First-principles data

Compound; Symmetry; Functional; Remark; Result
Ga2AlN3; C2221; r²SCAN; -; cell volume V (24 atoms) 265.2 Å³
Pd5Al6; C2/m, #12; PET-MAD-S 1.6 (machine-learned potential); -; cell volume V (22 atoms) 329.2 Å³
La5Ge3; P6_3/mcm, #193; BLYP; -; "cell volume V 518.4 Å³; number of atoms in the cell 16"
K4ZnP2; R-3m, #166; GGA-PBE; -; "cell volume V (hexagonal axes) 734.1 Å³; number of formula units Z 3"
TaNbSn; I4mm; r2SCAN+SOC; -; cell volume V (Z = 2) 114.2 Å³
BaHN; I4mm; GGA-PBEsol; -; "cell volume V 100.6 Å³; number of atoms in the cell 6; volume per atom 16.77 Å³"
SrCd2InGe; I4mm; r²SCAN; doubtful; cell volume V (Z = 2) 255.8 Å³
NiGe; Pm-3m, #221; r²SCAN; -; "cell volume V 25.28 Å³; number of atoms in the cell 2"